{"formula": "Ra2OSe", "sg": "Pmmn", "xc": "HSE06 hybrid DFT", "theoretical Eg^dir [eV]": 2.91}
{"formula": "cubic MgMnNi2", "sg": "No. 225", "case": "transition: Curie", "xc": "PBE linear response, mean field", "mean-field Curie temperature from linear-response theory [K]": 740}
{"formula": "TiFeSi", "sg": "P-62m", "xc": "r2SCAN meta-GGA", "maximum on-site magnetic moment [μB]": 2.00, "magnetisation μ0M [T]": 0.00, "spin polarization ratio at the Fermi energy (absolute value) [%]": 0.0, "energy gain of the FM state over the most stable alternative spin configuration [meV per magnetic atom]": -117}
{"formula": "orthorhombic MoNiSi", "sg": "No. 63", "xc": "r2SCAN meta-GGA", "K0 [GPa]": 266}
{"formula": "Ru", "case": "at 9 GPa", "xc": "DFT-LDA", "lowest optical phonon frequency at Γ (imaginary shown as negative) [1/cm]": 206.5}
{"formula": "Rb2NaScF6", "sg": "Fm-3m", "xc": "r2SCAN meta-GGA", "centre of gravity of the occupied Rb p-orbital PDOS [eV]": -6.62}
{"formula": "A-La2O3", "xc": "DFT (PBE)", "theoretical smallest direct gap [eV]": 3.959, "observed": "La2O3 (C-form, Ia-3): optical gap 5.6 eV (film, onset of strong absorption, UV absorption edge)"}
{"formula": "hexagonal CuNb3S6", "sg": "No. 182", "xc": "r2SCAN+rVV10", "density [g cm⁻³]": 5.05, "formation energy ΔEcp relative to the most competing phases [meV per atom]": -17, "atomisation energy per atom [eV per atom]": 5.45, "density of states at the Fermi level [per eV per atom]": 0.66}
{"formula": "MgCd3S4", "sg": "P-43m", "xc": "BEEF-vdW", "theoretical band gap [eV]": 1.57}
{"formula": "(10-10)-oriented trigonal RhCo2 surface", "sg": "No. 164", "case": "t_film = 6.8 Å", "xc": "DFT (PBE)", "density of electronic states g(E) within roughly 0.2 eV on either side of the Fermi level [states/eV per atom]": 1.386, "electron spin polarization in an energy window around EF [%]": -42.27, "highest spin moment of any atom [μB]": 1.956}
{"formula": "KBa2CuO4", "sg": "I4/mmm", "xc": "r2SCAN meta-GGA", "density [g cm⁻³]": 5.43, "formation energy ΔEcp relative to the most competing phases [meV per atom]": -27, "atomisation energy per atom [eV per atom]": 4.52}
{"formula": "cubic Y12Co6In", "sg": "No. 204", "xc": "DFT (PBE)", "highest spin moment of any atom [μB]": 0.000}